Computed values

Task: estimate the DFT (r2SCAN) result for tetragonal Zr5NbRh4 in P4/mmm, No. 123.
Answer: CIELAB lightness 78, a* 2, CIE b* 11 and chroma in the CIE L*a*b* colour space 11

Q: What does r2SCAN+D3(BJ) give for As2SO2 in C2?
A: The volume per atom is 19.1 A^3/atom.

Q: What does DFT (r2SCAN) give for tetragonal RbBC4N4 in I4_1/a, No. 88?
A: The conduction-band density-of-states effective mass is 18 m₀, the CB effective density of states at 300 K is 1.9e+21 cm⁻³, the spacing of the two lowest CBs is 0.00 eV, the hole effective mass is 13 m₀, the hole density-of-states effective mass is 16 m₀ and the valence-band effective DOS at 300 K is 1.6e+21 cm⁻³.

Q: What does hybrid DFT (HSE06) give for the tungsten-scandium pair (WHf–ScHf) in HfZrO4 in Pc, No. 7 (ordered arrangement of the alloy atoms) (remark: some electrons of Sc_Hf–W_Hf(-4) may be the host's own)?
A: The (-4/-2) charge transition level above the VBM is 5.13 eV and the (-4/-2) charge transition level below the CBM is 0.46 eV.

Q: What does EAM (force field) give for Co4PtNi4 in I4/mmm (+2.4% uniaxial strain along [100], other dimensions held)?
A: The E_strain is 5.592 meV per atom and the σ (uniaxial, tension positive) is 6.362 GPa.

Task: estimate the r2SCAN with spin–orbit coupling result for tetragonal NaPbBrF2 in P4mm, No. 99.
Answer: valence-band spin splitting 170 meV, conduction-band spin splitting Δ_c 8 meV and k-linear conduction-band spin-splitting coefficient 0.26 eV Å

Task: estimate the DFT (r2SCAN) result for trigonal LuCrPoO6 in P-31c, No. 163.
Answer: ΔE to next VB (same spin) 0.00 eV

Q: What does anisotropic Eliashberg theory in r2SCAN give for rhombohedral Ti2V3C5 in R-3m, No. 166 (spin-orbit: if heavy)?
A: The T_c (anisotropic Eliashberg, r2SCAN, any SOC correction included) is 17.8 K.

Q: What does BLYP give for trigonal TaMoSi4C6 in P3m1, No. 156?
A: The calculated band gap is 0.00 eV.

Q: What does DFT (r2SCAN) give for orthorhombic SrGe6N8 in Imm2, No. 44?
A: The effective electron mass in the a direction is 0.72 m₀, the b-axis electron effective mass is 0.83 m₀ and the electron effective mass m_e* along the c direction is 2.3 m₀.

Q: What does r2SCAN+rVV10 with HSE06 band edges give for interstitial magnesium (Mg_i) in orthorhombic Mg3HgSe4 in Pmn2_1, No. 31 (Δμ at the growth limit of lowest defect ΔH_f) (remark: further charges may be stable)?
A: The formation energy in the +2 charge state with the Fermi level at the valence band maximum is -0.91 eV, the formation energy in the +1 charge state with the Fermi level at the valence band maximum is 0.34 eV and the formation energy in the 0 charge state with the Fermi level at the valence band maximum is 1.71 eV.

Task: estimate the r2SCAN+rVV10 result for monoclinic Cs3AuHF in P2_1/m, No. 11.
Answer: Cs 5p orbital occupancy per atom 6.0, centroid of the occupied Cs 5p PDOS (E_VBM = 0) -7.99 eV, Au 5d orbital occupancy per atom 10, centroid of the occupied Au 5d PDOS (E_VBM = 0) -1.90 eV, H 1s orbital occupancy per atom 1.6 and centroid of the occupied H 1s PDOS (E_VBM = 0) -0.16 eV

Q: What does DFT-PBEsol give for AgTaF6 in R-3m?
A: The lowest optical-branch frequency at the BZ center (negative for an imaginary mode) is -36.46 cm-1, the average high-frequency dielectric constant is 2.671, the direction-averaged n(0) is 1.634 and the refractive index difference n_e − n_o is 0.003.

Task: estimate the r2SCAN with HSE06 band edges result for silicon on the boron site (SiB) in tetragonal NaBH4 in P4_2/nmc, No. 137.
Answer: N_unpaired (q = +1) 0.00, N_unpaired (q = 0) 1 and N_unpaired (q = -1) 0.00

Q: What does DFT (r2SCAN) give for PdPt2Al2 in P4/mbm?
A: The unscreened intraband plasma energy is 5.07 eV, the minimum unscreened ħω_p over polarizations is 4.53 eV, the lowest plasmon excitation energy is 16.11 eV, the LSPR quality factor −ε′/ε″ (λ = 633 nm) is 0.14, the solar-weighted absorptance of an optically thick sample is 38 % and the daylight transmittance of a 10 nm film is 29 %.

Task: estimate the mTASK result for hexagonal BaPtSe in P6_3/mmc, No. 194 (in the unit cell of BaPtTe).
Answer: calculated band gap 0.00 eV

Task: estimate the DFT (r2SCAN) result for rhombohedral Ag3Au3Ge10P12 in R3m, No. 160.
Answer: crystal density 6.06 g/cm^3, energy relative to competing phases 29 meV per atom and cohesion energy 3.57 eV per atom

Q: What does r2SCAN+rVV10 give for orthorhombic SrCrSnAs2 in Pbcm, No. 57?
A: The crystal density is 5.60 g/cm^3, the energy relative to competing phases is 42 meV per atom, the cohesion energy is 3.72 eV per atom and the density of states at the Fermi level is 0.28 per eV per atom.

Q: What does r2SCAN+rVV10 shifted to the HSE06 gap give for monoclinic S5I2O18 in C2/c, No. 15?
A: The long-wavelength limit of the optical refractive index n_∞ is 1.80, the optical permittivity ε_opt is 3.26, the index of refraction at 589 nm is 1.84, the optical anisotropy Δn in the long-wavelength limit is 0.186, the birefringence at 589 nm is 0.210 and the Abbe coefficient is 30.

Q: What does r2SCAN with spin–orbit coupling give for cubic AgNi5Se8 in F-43m, No. 216?
A: The spin contribution to the magnetization is 0.06 T.

Task: estimate the DFT (r2SCAN) result for Sr2Zn5Al3 in P-4m2.
Answer: principal EFG component V_zz at the Sr site 2.05 ×10²¹ V/m², Sr-site field-gradient asymmetry parameter 0.20, Sr NQCC (absolute value) 15.1 MHz and maximum strontium nuclear quadrupole resonance (NQR) frequency 2.51 MHz

Q: What does r2SCAN+U+rVV10 give for V2ICl5 in P1?
A: The energy above the convex hull is 60 meV per atom, the crystal density is 3.17 g/cm^3 and the formation energy with SOC is -1.295 eV per atom.

Task: estimate the r2SCAN+U result for cubic Ba4CrTa3O12 in Im-3m, No. 229.
Answer: average net Bader charge per Ba atom 1.57 e, average net Bader charge per Cr atom 1.84 e, average net Bader charge per Ta atom 2.72 e and average net Bader charge per O atom -1.36 e

Task: estimate the HSE06 with spin–orbit coupling result for the InSb0.125P0.875/Hg0.0625Cd0.9375S0.5Te0.5 heterojunction, (110) orientation, at the in-plane lattice constant of GaSb (remark: this method failed a lab check: barrier for electrons).
Answer: conduction band offset ΔE_c (positive if lower in InSb0.125P0.875) 0.318 eV